Calculated properties

compound; symmetry; theory; energy above hull (E_hull) [meV per atom]; atomisation energy per atom [eV/atom]; Fermi-level density of states [per eV per atom]; unrenormalized Sommerfeld coefficient γ0 [mJ/(mol K²)]; ρ [g/cc]
CrGeRu2; P4/mmm; r2SCAN; 105; 5.19; 0.28; 2.68; 10.13
ScSiZn2; P4/mmm; r2SCAN; 60; 3.31; 0.25; 2.32; 5.40
GaOSc3; C2/c; r2SCAN; 86; 5.11; 0.40; 4.75; 4.11
Fe2Ga3Y; Cmcm; r2SCAN; 127; 3.98; 0.48; 6.78; 6.80